First-principles data

Within r²SCAN, against HSE06's band edges, an interstitial H atom in spinel CaY₂S₄ is found to have a donor level of interstitial hydrogen below the conduction-band minimum of 0.84 eV, an acceptor level position above E_v of 2.69 eV and a trap depth of the deepest defect level, relative to the nearest band edge of 0.84 eV.